r2SCAN meta-GGA run on Pd8 Pt1 Te2 (C2/m) finished: electronic density of states at the Fermi level N(E_F) = 0.59 per eV per atom
r2SCAN meta-GGA run on Co1 Cu1 P2 Zr4 (Pm) finished: second-order elastic constant C46 = 10.3 GPa
r2SCAN meta-GGA run on In5 Ir2 Sc4 (P2/m) finished: interband imaginary permittivity ε″ at 0.5 eV = 105, interband imaginary permittivity ε″ at 0.75 eV = 54, interband imaginary permittivity ε″ at 1 eV = 34, interband imaginary permittivity ε″ at 1.25 eV = 25, interband imaginary permittivity ε″ at 1.5 eV = 23, interband imaginary permittivity ε″ at 2 eV = 16
HSE06 hybrid DFT run on alpha-Al2O3, F at the O position neighboring C at the Al position (remark: C_Al–F_O can rearrange into a lower defect; shallow levels aren't counted) finished: max. stable charge state = 3 e
vdW-DF-cx run on wolframite-type ScTaO4, under uniaxial strain of -3% in the [010] direction, other dimensions fixed finished: calculated VBM–CBM gap = 4.08 eV
r2SCAN meta-GGA run on Zr2RhSi (Pmc21) finished: number of electrons in occupied 4d states per Zr atom = 3.0, DOS-weighted average of E − E_F over occupied Zr 4d states = -2.35 eV, number of electrons in occupied 4d states per Rh atom = 8.3, DOS-weighted average of E − E_F over occupied Rh 4d states = -3.22 eV, number of electrons in occupied 3p states per Si atom = 3.1, DOS-weighted average of E − E_F over occupied Si 3p states = -3.13 eV
DFT (PBEsol) run on La4 Pb3(100) (I-43d) finished: γ_surf = 0.90 J m⁻²
r2SCAN with HSE06 band edges run on O3 Si1 Sr1 (P-1), interstitial O finished: zero-phonon line for hole capture in charge state -2 = 3.16 eV, Franck–Condon shift for hole capture at charge -2 = 1.09 eV, mean phonon energy of the q → q + 1 hole-capture transition with q = -2 = 58 meV, lower bound on the HR factor for hole capture at charge -2 = 18.8, ΔE_b (classical, nonradiative hole capture, q = -2) = 0.99 eV, PL peak position for radiative hole capture by the -2 charge state = 2.08 eV
r2SCAN+rVV10 run on Cs2 Na1 Se4 V1 (P21/m) finished: EFG V_zz (Na) = 0.63 ×10²¹ V/m², asymmetry parameter of the electric field gradient at Na = 0.39, magnitude of e²qQ/h at the Na site = 1.57 MHz, highest pure quadrupole resonance frequency of sodium = 0.807 MHz, EFG V_zz (V) = -0.68 ×10²¹ V/m², asymmetry parameter of the electric field gradient at V = 0.79
r2SCAN meta-GGA run on Ho1 O7 Si2 Tb1 (C2) finished: distance between the nearest silicon and oxygen atoms = 1.62 Å, distance between the nearest holmium and oxygen atoms = 2.24 Å, distance between the nearest terbium and oxygen atoms = 2.26 Å
r2SCAN meta-GGA run on O1 Zn1, Sn at the Zn position neighboring Sn at the Zn position (remark: Sn_Zn–Sn_Zn(+4) may not be converged) finished: E_bind for (Sn_Zn–Sn_Zn)^{+4} from Sn_Zn^{+2} + Sn_Zn^{+2} (energy released on pairing) = -1.45 eV
r2SCAN meta-GGA run on Pd1 Sn8 Y4 (Pmm2) finished: EFG V_zz (Pd) = 0.62 ×10²¹ V/m², asymmetry parameter of the electric field gradient at Pd = 0.09, magnitude of e²qQ/h at the Pd site = 9.83 MHz, highest pure quadrupole resonance frequency of palladium = 2.94 MHz